Simulation summary

| Compound | Space group | Case | Method | Density of states within about 0.2 eV of the Fermi level [states/eV per atom] |
|---|---|---|---|---|
| TaNi2B2 | I4/mmm | - | rVV10 | 0.597 |
| Ag₂InNi₃ | C2 | external pressure of 20 GPa | DFT-PBEsol | 0.652 |